First-principles data

Calculations on Mg2PdIn [F-43m] with DFT-r2SCAN yield a cell volume V of 291.0 Å³ and a number of atoms in the cell of 16.
Calculations on γ-indium(III) selenide with r2SCAN+rVV10 yield a cell volume V (30 atoms) of 868.5 Å³.
Calculations on Li4Mn5O10 [C2/m] with r2SCAN+U yield a cell volume V (38 atoms) of 358.3 Å³ and a volume per atom of 9.430 Å³.
With DFT-PBE, we obtain for ordered GaAs0.2Sb0.8 [P4/mmm] a cell volume V of 232.2 Å³ and a number of atoms in the cell of 10.
With DFT-r2SCAN, we obtain for Rh2FeGe [I4/mmm] a cell volume V (8 atoms) of 107.8 Å³.
With PET-OMAD-S (machine-learned potential), we obtain for Cd2Zn3S4Te [R3m] a cell volume V (hexagonal axes) of 685.8 Å³ and a number of formula units Z of 3.
Calculations on AlHf2Zr [Pmm2] with DFT-PBE yield a cell volume V (Z = 1) of 84.19 Å³.
With optB86b-vdW, we obtain for Ba2InSe5Y [Cmc2_1] a cell volume V (36 atoms) of 1063 Å³.
Calculations on B2 RhAl [Pm-3m] with AM05 yield a cell volume V (Z = 1) of 26.32 Å³.
With PBEsol+U, we obtain for ordered Ba0.5Sr0.5TiO3 [P4/mmm] a cell volume V of 124.4 Å³ and a number of atoms in the cell of 10.
Calculations on CGaRe2 [P6_3/mmc] with PET-OMat-S (machine-learned potential) yield a cell volume V of 102.1 Å³ and a number of formula units Z of 2.
With PBE+U+D3(BJ)-ATM, we obtain for Ce3HfO8 [P4/mmm] a cell volume V (12 atoms) of 153.5 Å³.
With DFT-r2SCAN, we obtain for LiRbS [P-6m2] a cell volume V (3 atoms) of 75.23 Å³.
Calculations on MgTiZr2C [P4/mmm] with DFT-PBEsol yield a cell volume V (5 atoms) of 87.82 Å³.
With DFT-PBEsol, we obtain for Si4TaTi [Amm2] a cell volume V (Z = 2) of 170.9 Å³.
Calculations on KSeO4 [P-1] with DFT-PBEsol yield a cell volume V (12 atoms) of 210.2 Å³.
With DFT-r2SCAN, we obtain for InMo6Si [P4/mmm] a cell volume V (8 atoms) of 125.3 Å³.
Calculations on ordered Cd0.25Zn0.75Se [P-43m] with DFT-r2SCAN yield a cell volume V (8 atoms) of 193.4 Å³.
Calculations on Ag2S (silver sulfide) [P2_12_12_1] with DFT-r2SCAN yield a cell volume V (Z = 4) of 219.4 Å³.
With SevenNet-l3i5 (machine-learned potential), we obtain for Ba3Se9Ti2Zr [P4mm] a cell volume V of 415.7 Å³, a number of atoms in the cell of 15 and a volume per atom of 27.71 Å³.
With DFT-PBE, we obtain for CsCl-type AgLi [Pm-3m] a cell volume V (2 atoms) of 32.05 Å³ and a volume per atom of 16.02 Å³.
With DFT-r2SCAN, we obtain for Mg4S5Zn [R3m] a cell volume V (hexagonal axes) of 661.2 Å³, a number of formula units Z of 3 and a volume per atom of 22.04 Å³.
With DFT-r2SCAN, we obtain for Mo2NiP3 [P63/mmc] a cell volume V (12 atoms) of 164.9 Å³.
Calculations on BaSn [P6_3/mmc] with MACE-MPA-0 (machine-learned potential) yield a cell volume V of 173.9 Å³ and a number of atoms in the cell of 4.